* Fe2 Ge1 Nb4 [P6/mmm, no. 191], double counting: fixed, bands: r2scan, kelvin: 600: r2SCAN+DMFT at 600 K with a fixed double counting DMFT magnetic-ion character of the band-edge states (lesser of the two edge values, 0 if there is no gap or a broad band defines it) 0.00 %
* film of Pt (111) on PbBr2 (001): r2SCAN+rVV10 closest atomic contact across the interface 2.57 Å, interface dipole barrier 0.983 eV
* As2 Mg2 Pd5 [P4/mmm, no. 123]: r2SCAN meta-GGA ρλ product along the least favorable axis 23.1 ×10⁻¹⁶ Ω m²
* NaCaBiN2 [Pmmm]: r2SCAN meta-GGA (remark: the magnetic order is undecided) net spin moment 0.10 Bohr magnetons per atom
* B1 Mn1 Zn1 [Cmmm, no. 65]: MACE-MPA-0 (machine-learned potential) wavenumber of the lowest-lying optical phonon at the Brillouin zone centre (negative if imaginary) 40.58 cm⁻¹
* Fe3Co2Pt [P-3m1]: WC electronic density of states near the Fermi level (within about 0.2 eV) 1.176 states/eV per atom, degree of spin polarisation around EF -74.11 %, max. atomic spin moment ms 2.829 Bohr magnetons
* Au2 Ca1 Se4 Sn1 [I222, no. 23]: r2SCAN+rVV10 electric field gradient (EFG) Vzz at calcium nuclei -2.38 ×10²¹ V/m², Ca quadrupolar asymmetry parameter ηQ 0.22, magnitude of e²qQ/h at the Ca site 2.35 MHz, highest Ca NQR frequency 0.501 MHz, electric field gradient (EFG) Vzz at tin nuclei 3.75 ×10²¹ V/m², Sn quadrupolar asymmetry parameter ηQ 0.56
* Se1 Sr3 Te2 [Immm, no. 71], at T = 600 K: r2SCAN+rVV10 κph ∥ a 2.7 W/m-K, phonon thermal conductivity along b 3.1 W/m-K, κph ∥ c 2.7 W/m-K
* amorphous (HfO2)0.612(Al2O3)0.25(ZnO)0.137: r2SCAN+rVV10 (remark: a learned potential made the glass) high-frequency relative permittivity (ε∞) 3.75, static relative permittivity 15.2
* InP, Ge migration by the interstitial mechanism, zinc-blende, charge +2: CCSD(T) embedded in RPA+ 3D migration barrier 1.30 eV
* delta-Pd2Al3 [P-3m1, no. 164], at T = 300 K: r2SCAN meta-GGA 100 × F_cubic/F_harmonic at classical thermal displacements 18, four-phonon scattering as a percentage of all scattering of heat-carrying phonons 4, percentage contribution of tunneling to thermal conductivity 1
* spinel Mn ferrite: r2SCAN+U pressure coefficient of the highest-frequency mode 4.2 cm-1/GPa, γi of the highest-frequency mode 1.15, minimum Grüneisen coefficient of vibrational modes with wavenumbers of at least 50 cm-1 -0.3, volumetric elastic modulus 172 GPa [lab value: bulk modulus = 185 GPa (spinel)]
* Be1 Cd1 Te2 [Pmn21, no. 31], n-type conduction: r2SCAN + SOC peak τ-scaled power factor σS²/τ at room temperature under the constraint abs(S) ≥ 100 μV K⁻¹ 4.2 ×10¹⁰ W/(m K² s), peak τ-scaled power factor σS²/τ at 600 K under the constraint abs(S) ≥ 100 μV K⁻¹ 29 ×10¹⁰ W/(m K² s)
* Bi1 Mg1 Sb1 Sr2 [Cmc21, no. 36], V_Mg, growth conditions giving the lowest defect formation energy: r2SCAN+rVV10 with HSE06 band edges (remark: further charges may be stable) formation energy with the Fermi level at midgap 1.00 eV
* Be1 Se4 Zn3 [I-42m, no. 121], at T = 600 K: r2SCAN meta-GGA upper cut-off frequency enclosing 50% of the integrated spectral thermal conductivity κ(ω) 47 cm⁻¹, upper cut-off frequency enclosing 90% of the integrated spectral thermal conductivity κ(ω) 93 cm⁻¹
* rock-salt potassium bromide [Fm-3m, no. 225]: PBE+D3 bulk modulus 16 GPa [lab value: bulk modulus = 15.55 GPa (298 K, adiabatic)]